Computed values

LiYbPd2Sn4 intermetallic (Amm2, No. 38)
functional: r²SCAN
electrons per atom (filled shells, Sn 5s): 1.4
band centre from the Fermi level (filled shells, Sn 5s): -7.55 eV
electrons per atom (filled shells, Sn 5p): 2.7
band centre from the Fermi level (filled shells, Sn 5p): -3.20 eV